Computed values

[DFT-r2SCAN] Ba₃MgSi₂ (space group Ibam, No. 72): electric field gradient Vzz at Mg = 0.093 ×10²¹ V/m², asymmetry parameter of the electric field gradient at Mg = 0.85, magnitude of CQ(Mg) = 0.446 MHz, Mg NQR frequency ν_NQR (highest line) = 0.121 MHz, electric field gradient Vzz at Si = 2.38 ×10²¹ V/m², asymmetry parameter of the electric field gradient at Si = 0.71